Calculated properties

Crystal, Space group, Method, r2SCAN phonon thermal conductivity κ_ph in the direction of best heat conduction at 300 K [W/m-K]
orthorhombic ZnSiN2, Pna21, DFT-r2SCAN, 60.24